Computed values

## BaZnGa6 [P4/mmm]
DFT-r2SCAN results
resistivity at 300 K (a): 16 μΩ cm
resistivity at 300 K (c): 42 μΩ cm

## Hf₄BiAsP₂ [P-6m2, no. 187]
DFT-r2SCAN results
resistivity at 300 K (a): 30 μΩ cm
resistivity at 300 K (c): 58 μΩ cm

## CaRh₂Ge₂ [I4/mmm, no. 139]
DFT-r2SCAN results
resistivity at 300 K (a): 17 μΩ cm
resistivity at 300 K (c): 8.9 μΩ cm

## TiOsP [P-62m, no. 189]
PBEsol + spin-orbit coupling results
resistivity at 300 K (a): 440 μΩ cm
resistivity at 300 K (c): 86 μΩ cm

## SrPd2Ga5 [Immm]
DFT-r2SCAN results
resistivity at 300 K (a): 20 μΩ cm
resistivity at 300 K (b): 32 μΩ cm
resistivity at 300 K (c): 22 μΩ cm

## tetratin triphosphide [R-3m, no. 166]
DFT-r2SCAN results
resistivity at 300 K (a): 18 μΩ cm
resistivity at 300 K (c): 36 μΩ cm

## RhGa₄Al [I4/mcm, no. 140]
DFT-r2SCAN results
resistivity at 300 K (a): 77 μΩ cm
resistivity at 300 K (c): 38 μΩ cm

## scandium trialuminide [R-3m, no. 166]
DFT-r2SCAN results
resistivity at 300 K (a): 14 μΩ cm
resistivity at 300 K (c): 16 μΩ cm

## LaPdPb [P-62m, no. 189]
PBEsol + spin-orbit coupling results
resistivity at 300 K (a): 62 μΩ cm
resistivity at 300 K (c): 36 μΩ cm

## Bi₂InSe₄ [R-3m, no. 166]
PBEsol + spin-orbit coupling results
resistivity at 300 K (a): 280 μΩ cm
resistivity at 300 K (c): 250 μΩ cm

## FeRh4Si2 [R-3m]
DFT-PBEsol results
resistivity at 300 K (a): 9.4 μΩ cm
resistivity at 300 K (c): 12 μΩ cm

## TiTe4 [P4/mcc]
PBEsol + spin-orbit coupling results
resistivity at 300 K (a): 54 μΩ cm
resistivity at 300 K (c): 85 μΩ cm